DFT results

[HSE] Ti2Al3Ir3 in R-3m: conventional cell volume (hexagonal axes, Z = 6) = 705.1 Å³
[r²SCAN] hexagonal IrLi3H in P-6m2: volume of the conventional unit cell (Z = 1) = 56.40 Å³
[PET-OMAD-S (machine-learned potential)] monoclinic Al4Ga3In3Sb10 in Pm: unit cell volume = 609.8 Å³, number of formula units Z = 1, volume per atom = 30.49 Å³
[r²SCAN] K2LaNpO6 in Fm-3m: volume of the conventional unit cell (Z = 4) = 678.4 Å³, volume per atom = 16.96 Å³